tetragonal Ti2CoPd (P4/mmm) / r2SCAN / incompressibility 159 GPa
tetragonal Ba5SbI4 (I4/m) / r2SCAN+rVV10 / incompressibility 29 GPa